DFT results

With DFT-PBE, we obtain for LaYO3 (lanthanum yttrium oxide) (P3m1) a unit cell volume (Z = 1) of 76.36 Å³ and a volume per atom of 15.27 Å³.
With DFT-r2SCAN, we obtain for HfVGe (I4/mmm) a unit cell volume of 197.2 Å³ and a number of atoms in the cell of 12.
With r2SCAN+rVV10, we obtain for scandium protactinium fluoride (ScPaF8) (P422) a unit cell volume (10 atoms) of 118.0 Å³ and a volume per atom of 11.80 Å³.
Calculations on lithium iron oxide (Li7Fe11O20) (C2/m) with r2SCAN+U yield a unit cell volume of 1473 Å³, a number of atoms in the cell of 152 and a volume per atom of 9.690 Å³.
With DFT-r2SCAN, we obtain for Mg2O12Te3Zn (P-31m) a unit cell volume of 412.2 Å³, a number of atoms in the cell of 36 and a volume per atom of 11.45 Å³.
Calculations on bismuth gold oxide (BiAuO3) (Pnma) with r2SCAN+rVV10 yield a unit cell volume of 289.2 Å³ and a number of atoms in the cell of 20.
With MS1, we obtain for intermetallic MgLaYAl (F-43m) a unit cell volume of 429.3 Å³, a number of formula units Z of 4 and a volume per atom of 26.83 Å³.
With WC, we obtain for InGa2As2P (P3m1) a unit cell volume (6 atoms) of 144.7 Å³.
Calculations on Ni2B (dinickel boride) (P63/mmc) with DFT-HSE06 yield a unit cell volume of 54.65 Å³ and a number of atoms in the cell of 6.
Calculations on SbTeI (antimony telluroiodide) (P3m1) with r2SCAN+rVV10 yield a unit cell volume (3 atoms) of 109.1 Å³.
Calculations on Ag3Br3ClS (C2) with r2SCAN+rVV10 yield a unit cell volume (Z = 4) of 783.4 Å³.
Calculations on hafnium tungsten oxide (HfWO5) (I4mm) with DFT-PBEsol yield a unit cell volume of 268.5 Å³ and a number of formula units Z of 2.
With DFT (LDA), we obtain for BaHfO6SrTi (F-43m) a unit cell volume of 512.3 Å³ and a number of atoms in the cell of 40.
With DFT-PBEsol, we obtain for SnO2 (I-42d) a unit cell volume of 262.5 Å³, a number of atoms in the cell of 12 and a volume per atom of 21.87 Å³.
With r2SCANh, we obtain for rock-salt PbSe (Fm-3m) a unit cell volume of 234.5 Å³ and a number of formula units Z of 4.
Calculations on lead germanide (PbGe2) (I41/amd) with DFT-PBEsol yield a unit cell volume (12 atoms) of 342.6 Å³.
Calculations on intermetallic SrLiSn (P-6m2) with DFT-r2SCAN yield a unit cell volume (Z = 1) of 85.48 Å³ and a volume per atom of 28.49 Å³.
Calculations on intermetallic MgRhSn2 (Cmcm) with DFT-r2SCAN yield a unit cell volume (Z = 4) of 325.4 Å³.
With r2SCAN+U, we obtain for silver titanium fluoride (AgTiF6) (C2) a unit cell volume of 457.0 Å³ and a number of formula units Z of 4.
With DFT-r2SCAN, we obtain for magnesium cadmium oxide (MgCdO2) (Pna21) a unit cell volume of 221.6 Å³ and a number of formula units Z of 4.
Calculations on Sr6PbFe4O10Br4Cl2 (P-4m2) with r2SCANh yield a unit cell volume of 517.6 Å³ and a number of formula units Z of 1.
With EAM (force field), we obtain for intermetallic Co2PtPd8 (C2/m) a unit cell volume of 310.9 Å³, a number of formula units Z of 2 and a volume per atom of 14.13 Å³.
Calculations on lithium palladium selenide (Li2PdSe2) (Cmc21) with DFT-r2SCAN yield a unit cell volume of 392.0 Å³, a number of formula units Z of 4 and a volume per atom of 19.60 Å³.
Calculations on PbS (R3m) with BEEF-vdW yield a unit cell volume (hexagonal axes) of 1016 Å³ and a number of formula units Z of 15.